[r2SCAN meta-GGA] Cu2MnCr3Se8 (R-3m), at 300 K: median mean free path Λ of thermal energy carriers = 94 nm, median group velocity of heat-carrying phonons = 2.2 km s⁻¹, τ_median of heat-conducting phonons = 36 ps
[r2SCAN meta-GGA] MgPd6Au2 (C2/m): Re(ε) at 633 nm = -10, imaginary part of the dielectric function at 633 nm = 18
[r2SCAN+SOC] ZnBe₂Te₃ (Cc): valence-band spin-orbit splitting ΔSO = 0.90 eV, spin splitting ΔEVB = 1 meV, k-linear spin-splitting coefficient of the valence band = 0.05 eV Å, conduction band spin-splitting energy = 1 meV
[r2SCAN+rVV10] K₂NaAgSe₂ (Ibam): me* along c = 0.24 m_e, effective mass of electrons along the crystallographic b axis = 0.24 m_e, effective electron mass in the a direction = 0.25 m_e
[HSE06 hybrid DFT] In₂TiO₅ (Pnma): calculated smallest valence-to-conduction band separation at the same k-point = 3.77 eV, calculated band-gap energy (incl. SOC) = 3.74 eV
[DFT (PBEsol)] SrPbO₃ (C2/m): bulk modulus B = 91 GPa
[r2SCAN meta-GGA] La2Rh3IrGa4 (P-4m2): total DOS at the Fermi energy calculated with SOC = 0.43 per eV per atom
[HSE06 hybrid DFT] BaGe₂Te₃ (P3̄m1): lowest zone-centre optic mode frequency (negative when imaginary) = -71.91 1/cm
[r2SCAN with HSE06 band edges] largely disordered NbNi on amorphous Al2O3 (remark: a learned potential made the glass; doubtful): Schottky barrier height for holes = 4.429 eV
[r2SCAN meta-GGA] CaIrB (P6̄m2): Re(ε) at 633 nm = 7.7, imaginary part of the dielectric function at 633 nm = 5.9
[r2SCAN+rVV10 with HSE06 band edges] AgAuTeSe₃ (P2₁/m), I-for-Se substitution (ISe), Wyckoff position 4f (0.06, 0.01, 0.29) (remark: further charges may be stable): (+/0) level relative to the valence band maximum = 0.20 eV, (+/0) level's depth below the conduction band minimum = 0.02 eV
[r2SCAN+rVV10] AgPb₂BrCl₄ (C2/m): formation energy per atom = -1.18 eV per atom
[r2SCAN meta-GGA] Ga4AlSb5 (I-4): CBM effective mass = 0.04 m_e
[r2SCAN meta-GGA] Ni₆GaAs (P4/mmm): Ni 3d orbital occupancy per atom = 8.9, occupied Ni 3d band centre relative to EF = -1.98 eV, Ga 4s orbital occupancy per atom = 1.3, occupied Ga 4s band centre relative to EF = -7.57 eV, Ga 4p orbital occupancy per atom = 2.5, occupied Ga 4p band centre relative to EF = -4.39 eV
[DFT-LDA] CrFe₂Ir₉ (P3̄m1): net spin moment = 0.36 μ_B/atom
[HSE06+D3] Na2PtS2 (Cmc21): ω_max(Γ) in HSE06 without LO-TO splitting = 380 1/cm, dS/dΩ of the strongest Raman line with ω > 50 cm⁻¹ (HSE06) = 241.9 10⁻⁹ per cm and steradian, area of the dominant Raman line normalised to that of the whole spectrum, from the HSE06 hybrid functional = 21 %, total Raman scattering efficiency above 50 cm⁻¹ (HSE06, LO modes excluded) = 1142.4 10⁻⁹ per cm and steradian